Calculated properties

cubic Pt(100)/tetragonal LaSF(001) interface; r2SCAN+rVV10 with HSE06 band edges (remark: this method failed a lab check: a barrier's change between two metals on one substrate); E_c − E_F at the interface 0.0236 eV; E_F − E_v at the interface 2.33 eV
monoclinic CuAl(001)/cubic KMnF3(100) interface; r2SCAN+rVV10 with HSE06 band edges (remark: this method failed a lab check: a barrier's change between two metals on one substrate); E_c − E_F at the interface 1.78 eV; E_F − E_v at the interface 3.29 eV